Compound	Symmetry	Theory	Result
Ca$_{2}$H$_{3}$PO$_{6}$	P$\bar{6}$2m, No. 189	GGA-PBEsol	unit cell volume 122.8 Å³; number of formula units Z 1
Sr$_{2}$CdN$_{2}$	I4/mmm, No. 139	r2SCAN+rVV10	unit cell volume 200.5 Å³; number of atoms in the cell 10